Q: What does r²SCAN+rVV10 give for rhombohedral CaSnO<sub>3</sub> (calcium tin oxide) [R-3]?
A: The cell volume (hexagonal axes) is 397.4 Å³ and the number of formula units Z is 6.

Task: estimate the PBE+U result for monoclinic CdMnV<sub>2</sub>O<sub>6</sub> [P2<sub>1</sub>/m].
Answer: cell volume 319.8 Å³ and number of atoms in the cell 20

Q: What does DFT (LDA) give for tetragonal CsK<sub>2</sub>OI [P4/mmm]?
A: The cell volume is 153.0 Å³, the number of atoms in the cell is 5 and the volume per atom is 30.59 Å³.

Task: estimate the DFT (r2SCAN) result for Ti2N2O [P-3m1].
Answer: cell volume (5 atoms) 49.61 Å³

Q: What does r²SCANh give for monoclinic BaSrZr<sub>2</sub>SeS<sub>5</sub> [P2<sub>1</sub>/m]?
A: The cell volume is 487.6 Å³ and the number of atoms in the cell is 20.

Q: What does hybrid DFT (HSE06) give for andalusite (Al<sub>2</sub>SiO<sub>5</sub>)?
A: The cell volume is 341.8 Å³, the number of atoms in the cell is 32 and the volume per atom is 10.68 Å³.

Task: estimate the DFT-PBE result for orthorhombic GdSi (gadolinium monosilicide) [Pnma].
Answer: cell volume (8 atoms) 178.7 Å³

Task: estimate the SevenNet-0 (machine-learned potential) result for orthorhombic CsAuHgTe<sub>2</sub> [Cmme].
Answer: cell volume 810.3 Å³ and number of formula units Z 4

Task: estimate the DFT-PBEsol result for FeCoPt2B2 [Fmm2].
Answer: cell volume 254.8 Å³, number of atoms in the cell 24 and volume per atom 10.62 Å³

Q: What does DFT (r2SCAN) give for tetragonal Hf<sub>2</sub>TaN<sub>3</sub> [I4/mmm]?
A: The cell volume (12 atoms) is 135.2 Å³.

Q: What does DFT (r2SCAN) give for orthorhombic TiCo<sub>6</sub>Si<sub>5</sub> [Cmmm]?
A: The cell volume is 261.7 Å³, the number of formula units Z is 2 and the volume per atom is 10.91 Å³.

Task: estimate the r²SCAN+rVV10 result for CdZn2Be2S5 [P1].
Answer: cell volume (Z = 1) 180.8 Å³ and volume per atom 18.08 Å³